Calculated properties

According to AM05, LaPtSb (lanthanum platinum antimonide) (P6₃mc) has a unit cell volume of 148.2 Å³ and a number of formula units Z of 2.